Calculations on HfPtSi [No. 62] with DFT-PBEsol yield a volume of the conventional unit cell of 190.1 Å³ and a number of formula units Z of 4.
With DFT-PBEsol, we obtain for RuPtNi2 [No. 123] a volume of the conventional unit cell of 49.33 Å³ and a number of formula units Z of 1.
With PET-OMAD-S (machine-learned potential), we obtain for Pt3Al [I4/mcm] a volume of the conventional unit cell (Z = 4) of 232.2 Å³ and a volume per atom of 14.51 Å³.
With DFT-PBEsol, we obtain for B1 SnC a volume of the conventional unit cell (Z = 4) of 106.3 Å³.
Calculations on InGa4P3Bi2 [No. 160] with DFT-r2SCAN yield a volume of the conventional unit cell (hexagonal axes) of 773.4 Å³ and a number of formula units Z of 3.
With DFT-PBE, we obtain for Ti6BiSb [No. 200] a volume of the conventional unit cell (8 atoms) of 145.9 Å³ and a volume per atom of 18.24 Å³.
With DFT-PBEsol, we obtain for Nb3B2 [P4/mbm] a volume of the conventional unit cell of 124.3 Å³ and a number of formula units Z of 2.
With DFT-r2SCAN, we obtain for GaAl3Sb4 [No. 121] a volume of the conventional unit cell of 469.0 Å³ and a number of formula units Z of 2.
With rev-vdW-DF2, we obtain for WMoTe4 [Pmmn] a volume of the conventional unit cell of 307.8 Å³ and a number of formula units Z of 2.
With PET-MAD-S 1.6 (machine-learned potential), we obtain for InGaAlBSb4 [No. 8] a volume of the conventional unit cell of 440.1 Å³, a number of atoms in the cell of 16 and a volume per atom of 27.51 Å³.
Calculations on Ni3Sb [No. 221] with HSEsol yield a volume of the conventional unit cell (Z = 1) of 48.38 Å³.
With DFT-HSE06, we obtain for ordered BaGa0.5Al0.5 [No. 160] a volume of the conventional unit cell (hexagonal axes) of 490.8 Å³ and a number of atoms in the cell of 12.